DFT results

1. YRu3Te3O18 in R32, double counting: following, bands: pbesol, kelvin: 600: PBEsol+DMFT at 600 K, paramagnetic DMFT band gap in the paramagnetic phase 0.6 eV, largest persistent on-site moment along one axis in the paramagnetic DMFT solution 2.33 μB, largest unscreened (instantaneous) local moment along one axis within DMFT 2.66 μB
2. rock-salt CoO in Fm-3m, double counting: following, kelvin: 600: PBEsol+DMFT at 600 K, paramagnetic DMFT band gap in the paramagnetic phase 3.2 eV, largest persistent on-site moment along one axis in the paramagnetic DMFT solution 2.90 μB, largest unscreened (instantaneous) local moment along one axis within DMFT 2.89 μB
3. VAlBO₄ in Pnma, double counting: following, bands: pbesol, kelvin: 600: PBEsol+DMFT at 600 K, paramagnetic DMFT band gap in the paramagnetic phase 4.0 eV, largest persistent on-site moment along one axis in the paramagnetic DMFT solution 2.96 μB, largest unscreened (instantaneous) local moment along one axis within DMFT 3.02 μB